rubidium bismuth molybdate (space group No. 164) / r²SCAN / volume of the unit cell: 246.4 Å³ / number of formula units Z: 1
Al4SbAs3 (space group No. 38) / r²SCAN / volume of the unit cell: 391.5 Å³ / number of atoms in the cell: 16
Li3VS4 (space group P-43m) / LAK / volume of the unit cell (Z = 1): 206.7 Å³
SrNi2As2 (space group No. 139) / MACE-MPA-0 (machine-learned potential) / volume of the unit cell (Z = 2): 179.5 Å³
Ba3Zr2SnO9 (space group No. 65) / rigid-ion Morse (force field) / volume of the unit cell: 436.0 Å³ / number of atoms in the cell: 30
Sc2ZrNiCu2Ga3 (space group Amm2) / r²SCAN / volume of the unit cell: 286.2 Å³ / number of formula units Z: 2
La3Ag4Au2 (space group No. 12) / r²SCAN / volume of the unit cell (18 atoms): 441.0 Å³
CuCd (space group No. 123) / PBEsol / volume of the unit cell (2 atoms): 30.90 Å³
Bi8Se (space group No. 164) / r2SCAN+D4 / volume of the unit cell (9 atoms): 297.0 Å³
ZrPtSi2 (space group Pmma) / PET-OMat-S (machine-learned potential) / volume of the unit cell (8 atoms): 133.0 Å³
In3PAs2 (space group No. 119) / PBE / volume of the unit cell: 342.5 Å³ / number of atoms in the cell: 12
HfTi3Pd2 (space group P4mm) / r²SCAN / volume of the unit cell: 100.7 Å³ / number of atoms in the cell: 6